tetragonal Ba2BiCoO6(101) in I4/mmm, terminated by half a layer of Co over O; r2SCAN; outer atoms move out from slab middle (Co) -0.64 Å
La2NiPdZn in Imm2; PBEsol+DMFT; largest lasting moment of a d shell in the paramagnet 0.071 μB; largest instantaneous moment of a d shell 1.002 μB; mass enhancement of the quasiparticles 1.090
cubic Sr8Ga7 in P213; r2SCAN; energy above hull 0.0 meV/atom; cohesive energy 2.76 eV/atom; density 4.10 g/cm³
monoclinic TlCrP2S7 in C2; r2SCAN; nearest neighbours (P–S) 2.01 Å; nearest neighbours (Cr–S) 2.42 Å; nearest neighbours (Tl–S) 3.37 Å